DFT results

Compound, Space group, Theory, Effective hole mass in the layer plane [mₑ], Valence-band density-of-states effective mass [mₑ], Effective valence band density of states (300 K) [cm⁻³], VB1–VB2 splitting in the spin channel of the VBM [eV], E_VBM − E_VBM(opposite spin) [eV]
CrSAt, Pmmn, r2SCAN+rVV10, 0.49, 0.82, 1.9e+19, 0.03, 0.05